Computed values

r²SCAN gives K₂NaO₈ (P1̄, triclinic) an electron density of states mass of 4.6 m_e, an effective density of conduction states at 300 K of 2.5e+20 per cm³, a distance to the next conduction band of its spin of 0.04 eV, a distance to the conduction bottom of the other spin of 4.20 eV, a hole mass of 3.5 m_e and a hole density of states mass of 4.9 m_e.
r2SCAN+rVV10 gives NpK₂Rb₃S₆ (C2/m, monoclinic) an electron density of states mass of 33 m_e, an effective density of conduction states at 300 K of 4.8e+21 per cm³, a distance to the next conduction band of 0.39 eV, a hole mass of 5.7 m_e, a hole density of states mass of 8.7 m_e and an effective density of valence states at 300 K of 6.4e+20 per cm³.
r2SCAN+U+rVV10 gives FeK₆Br₈ (I4/mmm, tetragonal) an electron density of states mass of 6.9 m_e, an effective density of conduction states at 300 K of 4.6e+20 per cm³, a distance to the next conduction band of its spin of 0.24 eV, a distance to the conduction bottom of the other spin of 0.60 eV, a hole mass of 40 m_e and a hole density of states mass of 7.0 m_e.
r2SCAN+rVV10 gives Rb3PaU3Te8 (R-3m) an electron density of states mass of 2.7 m_e, an effective density of conduction states at 300 K of 1.1e+20 per cm³, a distance to the next conduction band of its spin of 0.05 eV, a distance to the conduction bottom of the other spin of 0.03 eV, a hole mass of 1.1 m_e and a hole density of states mass of 1.4 m_e.
r2SCAN+rVV10 predicts that C6H12N2O3 (P-1) has an electron density of states mass of 9.5 m_e, an effective density of conduction states at 300 K of 7.3e+20 per cm³, a distance to the next conduction band of 0.05 eV, a hole mass of 4.7 m_e, a hole density of states mass of 6.4 m_e and an effective density of valence states at 300 K of 4e+20 per cm³.
r²SCAN predicts that Zn₃Sr₂F₁₀ (C2/m, monoclinic) has an electron density of states mass of 0.51 m_e, an effective density of conduction states at 300 K of 9.2e+18 per cm³, a distance to the next conduction band of 2.22 eV, a hole mass of 12 m_e, a hole density of states mass of 20 m_e and an effective density of valence states at 300 K of 2.2e+21 per cm³.
r2SCAN+rVV10 gives ClO₂BF₄ (Cc, monoclinic) an electron density of states mass of 7.1 m_e, an effective density of conduction states at 300 K of 4.8e+20 per cm³, a distance to the next conduction band of 0.00 eV, a hole mass of 32 m_e, a hole density of states mass of 21 m_e and an effective density of valence states at 300 K of 2.4e+21 per cm³.
r2SCAN+rVV10 predicts that C16H14Cl2N2O2 (P-1) has an electron density of states mass of 3.9 m_e, an effective density of conduction states at 300 K of 1.9e+20 per cm³, a distance to the next conduction band of 1.39 eV, a hole mass of 9.3 m_e, a hole density of states mass of 13 m_e and an effective density of valence states at 300 K of 1.2e+21 per cm³.